Simulation summary

Compound; Space group; Theory; Result
CuFeSe4; P2/m; r²SCAN; magnetic moment per atom 0.5 μB/atom
Ba2ThUS6; P21/c; r2SCAN+rVV10; "5f-projected electron count per U site in the occupied bands 2.9; VBM-referenced center of mass of the occupied U 5f partial DOS -0.88 eV; 3p-projected electron count per S site in the occupied bands 4.8; VBM-referenced center of mass of the occupied S 3p partial DOS -2.69 eV"
Rh5Cu; Cm; r²SCAN; ΔEf 0.1 eV per atom
Ir2S3; Pbcn; optB86b-vdW; "a-axis lattice constant 8.498 Å; b-axis lattice constant 6.040 Å; unit-cell parameter c 6.173 Å"